First-principles data

HSE06 predicts that FeVMoO7 in P-1 has a magnetic moment of 0.00 μB per formula unit.